{"formula": "MgZnGa4Se6Te2", "sg": "C2, #5", "xc": "PBEsol", "unit-cell volume [Å³]": 725.6, "number of formula units Z": 2}
{"formula": "BiMnO3", "sg": "C2/m", "xc": "rev-vdW-DF2", "volume of the unit cell (20 atoms) [Å³]": 286.8, "volume per atom [Å³]": 14.34}
{"formula": "CaMgGe", "sg": "F-43m", "xc": "PBEsol", "cell volume (12 atoms) [Å³]": 303.7, "volume per atom [Å³]": 25.31}
{"formula": "potassium lanthanum oxide KLaO2", "sg": "R-3m, #166", "xc": "LDA", "volume of the unit cell (hexagonal axes) [Å³]": 210.6, "number of atoms in the cell": 12}
{"formula": "intermetallic Ta2MoZn", "sg": "P4/mmm, #123", "xc": "r2SCAN", "unit-cell volume (4 atoms) [Å³]": 65.25}
{"formula": "Zr2Ti3VO2", "sg": "Imm2", "xc": "r2SCAN", "unit cell volume [Å³]": 230.0, "number of formula units Z": 2, "volume per atom [Å³]": 14.38}
{"formula": "Co4N", "sg": "Pm-3m", "xc": "LAK", "volume of the unit cell (Z = 1) [Å³]": 54.13}
{"formula": "TaRhAl2", "sg": "P4/mmm", "xc": "r2SCAN", "unit-cell volume [Å³]": 60.46, "number of formula units Z": 1}
{"formula": "ZnCd3At8", "sg": "P-3m1, #164", "xc": "rVV10", "cell volume [Å³]": 462.6, "number of formula units Z": 1}
{"formula": "Cu3GeS4", "sg": "I-42m, #121", "xc": "r2SCAN", "conventional cell volume (16 atoms) [Å³]": 287.4, "volume per atom [Å³]": 17.96}
{"formula": "rock-salt RbH", "sg": "Fm-3m", "xc": "revPBE+D3(BJ)", "volume of the unit cell (Z = 4) [Å³]": 217.5}
{"formula": "Ca4Al4Si4H3", "sg": "P3m1, #156", "xc": "PBEsol", "unit cell volume [Å³]": 262.8, "number of formula units Z": 1}
{"formula": "copper monoxide", "sg": "P3m1, #156", "xc": "r2SCAN", "cell volume V (Z = 5) [Å³]": 111.2}
{"formula": "magnesium cadmium zinc sulfide Mg2CdZn3S6", "sg": "P3m1, #156", "xc": "HSE06", "unit cell volume [Å³]": 208.8, "number of atoms in the cell": 12, "volume per atom [Å³]": 17.40}
{"formula": "intermetallic PtAg7", "sg": "Fm-3m, #225", "xc": "PBEsol", "volume of the unit cell [Å³]": 521.5, "number of formula units Z": 4, "volume per atom [Å³]": 16.30}
{"formula": "Be2SnGeP2As2", "sg": "C2, #5", "xc": "SG4", "unit-cell volume [Å³]": 309.9, "number of formula units Z": 2}
{"formula": "ordered Cd0.6Hg0.4S0.2Te0.8", "sg": "Imm2, #44", "xc": "r2SCAN", "volume of the conventional unit cell [Å³]": 663.0, "number of atoms in the cell": 20}
{"formula": "indium aluminum oxide InAlO3", "sg": "C2/m, #12", "xc": "PBEsol", "unit cell volume (20 atoms) [Å³]": 218.1}
{"formula": "RbCuC2", "sg": "P42/mmc", "xc": "r2SCAN", "cell volume (Z = 2) [Å³]": 199.5}
{"formula": "rubidium potassium silver arsenide RbKAgAs", "sg": "P21/m, #11", "xc": "HSE06", "volume of the unit cell [Å³]": 257.0, "number of atoms in the cell": 8}
{"formula": "Tl2PuI4Br2", "sg": "C2/m, #12", "xc": "r2SCAN+rVV10", "unit cell volume [Å³]": 699.8, "number of atoms in the cell": 18, "volume per atom [Å³]": 38.88}
{"formula": "intermetallic TiZr3Co4", "sg": "Pmmm, #47", "xc": "r2SCAN", "unit cell volume [Å³]": 120.8, "number of formula units Z": 1}
{"formula": "KAgO2", "sg": "Cmcm", "xc": "r2SCAN", "conventional cell volume [Å³]": 298.3, "number of formula units Z": 4, "volume per atom [Å³]": 18.65}
{"formula": "scheelite-type BaMoO4", "sg": "I41/a", "xc": "PBEsol", "volume of the unit cell (24 atoms) [Å³]": 392.1, "volume per atom [Å³]": 16.34}